Calculations on monoclinic MnTi2Se2S2 in C2/m, No. 12 with DFT (r2SCAN) yield a bulk over shear modulus of 1.55, a longitudinal sound speed of 5.09 km/s, a transverse sound speed of 3.00 km/s, a mean sound speed of 3.32 km/s, a Debye temperature of 368 K and a minimum lattice thermal conductivity of 0.85 W/(m K). With DFT (r2SCAN), we obtain for tetragonal BaTiPb2O6 in P4mm, No. 99 a volume of 15 Å³ per atom. With PET-MAD, by classical dynamics at 300 K, we obtain for Y3BiTe2 in Immm (temperature: 1200) a linear thermal expansion at 300 K in dynamics under a universal potential of 14.8 10⁻⁶/K. Calculations on orthorhombic Ti6Cu4InPb5 in Amm2, No. 38 with HISS (remark: doubtful: the cell and its end members may not have kept one structure) yield an energy of mixing from Ti3Cu2In3 and Ti3Cu2Pb3 in the P-62m structure of 15.33 meV/atom. Calculations on tetragonal ZnSnP2 (100) on top of cubic CdS (100), coincidence cell 2 with r2SCAN+rVV10 (remark: not checked against measurements) yield a valence offset (film less substrate) of 0.62 eV and a conduction offset (film less substrate) of 0.40 eV. Calculations on orthorhombic Sc3BC3 in Cmcm, No. 63 with DFT (r2SCAN) yield an interband ε2 (3 eV) of 7.7 and an interband ε2 (5 eV) of 8.5. With DFT (r2SCAN), we obtain for B2 W0.5Mo0.5 a states at the Fermi level per eV per atom of its element (W 5d) of 0.28 and a states at the Fermi level per eV per atom of its element (Mo 4d) of 0.50. With hybrid DFT (HSE06), we obtain for monoclinic LiLa2TaO6 in P2_1/c, No. 14 (under 3 GPa) (remark: doubtful) a hole mass (harmonic mean over directions) of 1.490 m_e. With optB88-vdW, we obtain for tetragonal K2O in P4_2/mnm, No. 136 a theoretical band gap of 0.6 eV. With DFT (r2SCAN), we obtain for the cubic YGa3 (111) surface in Pm-3m, No. 221 (7.3 Å thin film) a mean distance to the nearest neighbour of 2.880 Å, a distance between the film's outermost nuclei of 5.011 Å and a shortest distance between two atoms of 2.773 Å. With r2SCAN and PBEsol+U, we obtain for rhombohedral In3CrS6 in R3, No. 146 a highest polar longitudinal frequency of 347 cm-1. Calculations on monoclinic Sr2GaBiP in P2_1/m, No. 11 with r2SCAN+rVV10 yield a field gradient Vzz (Ga) of -7.39 ×10²¹ V/m², a field gradient's asymmetry (Ga) of 0.09, a quadrupole coupling size (Ga) of 30.6 MHz, a highest NQR line (Ga) of 15.3 MHz, a field gradient Vzz (Bi) of -40.0 ×10²¹ V/m² and a field gradient's asymmetry (Bi) of 0.57. Calculations on IrAsS in Pca21 (at 600 K) with DFT (r2SCAN) yield a median free path (heat carriers) of 89 nm, a median speed (heat carriers) of 3.1 km/s and a median lifetime (heat carriers) of 27 ps. Calculations on orthorhombic Bi2GeO5 in Cmc2_1, No. 36 with Boltzmann equation in r2SCAN yield a share of the lattice thermal conductivity that is tunnelling between modes at 300 K by the Boltzmann equation in r2SCAN of 26.46 %, a ratio of the best direction's lattice thermal conductivity to the worst's at 300 K by the Boltzmann equation in r2SCAN of 1.77, a lattice thermal conductivity in r2SCAN at 300 K in the worst direction of 1.07 W/(m K), a mean width of the phonons, as a share of their frequency, at 300 K by the Boltzmann equation in r2SCAN of 4.68 % and a mean lattice thermal conductivity at 300 K by the Boltzmann equation in r2SCAN of 1.47 W/(m K). With hybrid DFT (HSE06), we obtain for Mn on the Ga site (Mn_{Ga}) in wurtzite GaN a net spin moment (charge +2) of 2 μB, a net spin moment (charge +1) of 3 μB, a net spin moment (charge 0) of 4 μB and a net spin moment (charge -1) of 5 μB. With DFT (r2SCAN), we obtain for VPtAl in P63/mmc (on the lattice of MnPtAl) a theoretical band gap of 0.0 eV. With DFT-LDA, we obtain for monoclinic K3Rb3H4F2 in C2, No. 5 an electron effective mass of 0.60 electron masses. Calculations on HfCo5 in P6/mmm with DFT (r2SCAN) yield a states at the Fermi level per eV per atom of its element (Hf 5d) of 0.57 and a states at the Fermi level per eV per atom of its element (Co 3d) of 1.02. With DFT (r2SCAN), we obtain for cubic CaLaMg4 in F-43m, No. 216 a formation energy of -0.1 eV per atom. With r2SCAN+U, we obtain for orthorhombic SrMn2O4 in Pbcm, No. 57 a nearest neighbours (Mn–O) of 1.90 Å and a nearest neighbours (Sr–O) of 2.43 Å. Calculations on Be on Mg's site in MgBeSe2 in I-42d with r2SCAN with HSE06 band edges yield a unpaired electrons (charge +1) of 1 and a unpaired electrons (charge 0) of 0.00. Calculations on conduction electrons in triclinic Y11Nb3O24 in P1, No. 1 with r2SCAN with spin–orbit coupling (remark: The electrons are so heavy that they may hop rather than move in bands, which the calculation assumes) yield a Seebeck coefficient at 600 K (doping 1e+18 per cm³) of -735 μV/K, a Seebeck coefficient at 600 K (doping 1e+19 per cm³) of -537 μV/K, a Seebeck coefficient at 600 K (doping 1e+20 per cm³) of -338 μV/K and a Seebeck coefficient at 600 K (doping 1e+21 per cm³) of -134 μV/K. Calculations on tetragonal ZrPt2Cu in I4/mmm, No. 139 with DFT-LDA yield a density of states within about 0.2 eV of the Fermi level of 0.392 states/eV per atom and a mean Fermi velocity of 5.441 10⁵ m/s. Calculations on tetragonal Li2MnHfO4 in I-4m2, No. 119 with r2SCAN+U yield a magnetic moment of 0.0 μB per atom.